DFT-PBEsol run on Ge7Si5 [R3] finished: unit-cell volume (hexagonal axes, 36 atoms) = 773.2 Å³
DFT-r2SCAN run on Ca3GdSi8 [P-4m2] finished: conventional cell volume = 243.6 Å³, number of formula units Z = 1
PET-OMAD-S (machine-learned potential) run on In5AlN3As3 [P31m] finished: unit cell volume = 242.5 Å³, number of formula units Z = 1
r2SCAN+D3 run on RbAg2SbS4 [P3_221] finished: cell volume = 630.0 Å³, number of formula units Z = 3
DFT-r2SCAN run on MnRh2O5H [P6_3/mmc] finished: unit cell volume = 176.9 Å³, number of atoms in the cell = 18, volume per atom = 9.830 Å³
DFT-r2SCAN run on LaFe5Al7 [Imm2] finished: unit-cell volume (26 atoms) = 394.2 Å³
r2SCAN+rVV10 run on Hg2GeSe4 [I-4] finished: volume of the conventional unit cell (14 atoms) = 369.6 Å³, volume per atom = 26.40 Å³
MACE-MPA-0 (machine-learned potential) run on Fe4Co3PtNi2 [Amm2] finished: volume of the unit cell = 238.6 Å³, number of atoms in the cell = 20
DFT-r2SCAN run on CaRuO4 [I4_1/a] finished: unit cell volume = 308.9 Å³, number of formula units Z = 4, volume per atom = 12.87 Å³
DFT-r2SCAN run on HfPdSi [Pnma] finished: volume of the unit cell = 192.2 Å³, number of atoms in the cell = 12, volume per atom = 16.02 Å³
EAM (force field) run on Ag5Cu2 [C2/m] finished: cell volume V = 222.1 Å³, number of formula units Z = 2, volume per atom = 15.86 Å³
MACE-MPA-0 (machine-learned potential) run on Zn3Hg3S4Te2 [P3m1] finished: unit cell volume (12 atoms) = 318.3 Å³
r2SCAN+rVV10 run on SnIrS4 [Pm] finished: conventional cell volume (12 atoms) = 233.6 Å³, volume per atom = 19.47 Å³
DFT-r2SCAN run on La2AcS4 [I-42d] finished: unit cell volume (28 atoms) = 696.9 Å³
AM05 run on Li2LaBiTe4 [P2/m] finished: unit cell volume (8 atoms) = 238.4 Å³, volume per atom = 29.80 Å³
r2SCAN+rVV10 run on RbAuUSe3 [Cmcm] finished: unit cell volume = 672.2 Å³, number of atoms in the cell = 24
DFT-PBEsol run on NbW3 [R-3m] finished: cell volume (hexagonal axes, 12 atoms) = 192.2 Å³
PET-MAD-S 1.6 (machine-learned potential) run on MoRh [Cmmm] finished: unit cell volume (Z = 4) = 117.3 Å³, volume per atom = 14.66 Å³
DFT-PBE run on In3GaN2As2 [Pm] finished: unit cell volume = 162.0 Å³, number of formula units Z = 1, volume per atom = 20.25 Å³
DFT-r2SCAN run on ScTc2 [Fd-3m] finished: unit cell volume (24 atoms) = 402.7 Å³, volume per atom = 16.78 Å³
DFT-PBEsol run on Al3AsSb2 [Imm2] finished: conventional cell volume = 322.9 Å³, number of atoms in the cell = 12, volume per atom = 26.91 Å³
MACE-MPA-0 (machine-learned potential) run on La2Y3LiS8 [P1] finished: conventional cell volume = 305.7 Å³, number of formula units Z = 1
MACE-MPA-0 (a learned potential that was trained on PBE), at its own relaxed structure and not DFT's run on Mo2C [Pbcn] finished: cell volume V (12 atoms) = 148.8 Å³, volume per atom = 12.40 Å³
LAK run on Y3HfO [Pm-3m] finished: unit cell volume (5 atoms) = 118.1 Å³
DFT-PBEsol run on HgCdSeTe [Pmm2] finished: cell volume = 125.8 Å³, number of formula units Z = 1
DFT-PBEsol run on Cs2LiSbCl6 [Fm-3m] finished: conventional cell volume (Z = 4) = 1123 Å³
DFT-PBEsol run on BaSrTiSnO6 [Pmmm] finished: conventional cell volume = 129.5 Å³, number of atoms in the cell = 10
DFT-r2SCAN run on Na2Sr2Si5O13 [P-1] finished: volume of the conventional unit cell = 600.2 Å³, number of atoms in the cell = 44, volume per atom = 13.64 Å³
DFT-PBEsol run on Pt2Mo-type VNi2 [Immm] finished: unit cell volume (6 atoms) = 65.88 Å³
DFT-r2SCAN run on ZrRuSe [F-43m] finished: volume of the unit cell = 224.9 Å³, number of atoms in the cell = 12
SevenNet-l3i5 (machine-learned potential) run on GeO2 [P4_32_12] finished: volume of the unit cell = 189.8 Å³, number of atoms in the cell = 12
r2SCAN-L run on YTaN2O [Ima2] finished: volume of the unit cell = 248.8 Å³, number of atoms in the cell = 20